Calculated properties

r²SCAN + SOC predicts that TiFeNi₂ (P4/mmm) has a μ₀M_spin of 0.46 T.
r²SCAN + SOC predicts that ScMgRu4Ga2 (P4/mmm) has a μ₀M_spin of 0.19 T.
r²SCAN + SOC gives ZnCrTeO₆ (P-31c) a μ₀M_spin of 0.24 T.
r²SCAN + SOC predicts that Cr₅Ge₃C (P6₃/mcm) has a μ₀M_spin of 0.89 T.
r²SCAN + SOC predicts that FeCo₅ (P-1) has a μ₀M_spin of 2.18 T.
r²SCAN + SOC predicts that Ti3Co4In (R-3m) has a μ₀M_spin of 0.32 T.
r²SCAN + SOC gives Zr5Fe4Rh (P4/mmm) a μ₀M_spin of 0.23 T.
r²SCAN + SOC predicts that ZnCr₂SnO₆ (R3) has a μ₀M_spin of 0.67 T.